tetragonal La3Zn2Ge (P4/mmm, tetragonal) by DFT-PBEsol → lowest zone-center optical phonon frequency (negative if imaginary) 44.95 cm^-1
ZnMn2SnO6 (R3), spins ferromagnetic by DFT-PBEsol → lowest zone-center optical phonon frequency (negative if imaginary) 113.3 cm^-1
rhombohedral CdB2SiO6 (R-3, rhombohedral) by revPBE0 → lowest zone-center optical phonon frequency (negative if imaginary) 140.7 cm^-1
orthorhombic GaAl4NAs4 (Imm2, orthorhombic), under an applied pressure of 6 GPa by DFT (r2SCAN) → lowest zone-center optical phonon frequency (negative if imaginary) 72.64 cm^-1
SiC (Cmmm), at 6 GPa by rev-vdW-DF2 → lowest zone-center optical phonon frequency (negative if imaginary) 231.3 cm^-1
monoclinic LiSn2I5 (C2, monoclinic) by optB88-vdW → lowest zone-center optical phonon frequency (negative if imaginary) 28.71 cm^-1
hexagonal Lu2Cl3I3 (P-6, hexagonal), with the lattice vectors of La2Cl3I3 by DFT (r2SCAN) → lowest zone-center optical phonon frequency (negative if imaginary) -48.48 cm^-1, orientationally averaged electronic relative permittivity εr,∞ 4.295, orientationally averaged refractive index in the long-wavelength limit 2.072, refractive index difference ne − no 0.102
In6P5Sb (P3m1) by DFT (r2SCAN) → lowest zone-center optical phonon frequency (negative if imaginary) 27.72 cm^-1, isotropic average of the lattice thermal conductivity tensor at 300 K 17.06 W/(m K), κph(300 K) perpendicular to the c axis 20.51 W/(m K), average κL at 300 K (isotopically pure) 17.14 W/(m K)
tetragonal AuAg4 (I4/m, tetragonal), under an applied pressure of 5 GPa by DFT (r2SCAN) → lowest zone-center optical phonon frequency (negative if imaginary) 94.64 cm^-1
tetragonal VPd2Pt (P4/mmm, tetragonal) by DFT-PBEsol → lowest zone-center optical phonon frequency (negative if imaginary) 124.3 cm^-1
cubic CdRhNiTl (F-43m, cubic) by HISS → lowest zone-center optical phonon frequency (negative if imaginary) 118.8 cm^-1
hexagonal close-packed Pd by DFT (LDA) → lowest zone-center optical phonon frequency (negative if imaginary) 71.40 cm^-1
Mo2SSeTe2 (R3m), +2.4% biaxial strain in the (0001) plane by r2SCAN+rVV10 → lowest zone-center optical phonon frequency (negative if imaginary) 26.63 cm^-1
cubic CdRh2Zn (Fm-3m, cubic) by HISS → lowest zone-center optical phonon frequency (negative if imaginary) 172.3 cm^-1
orthorhombic BaSr5Si2O10 (Fmm2, orthorhombic), -3.6% (001) biaxial strain by DFT-PBEsol → lowest zone-center optical phonon frequency (negative if imaginary) 49.27 cm^-1, orientationally averaged electronic relative permittivity εr,∞ 3.633, orientationally averaged refractive index in the long-wavelength limit 1.906
GaBrI2 (P-1), at 2 GPa by rVV10 → lowest zone-center optical phonon frequency (negative if imaginary) 34.07 cm^-1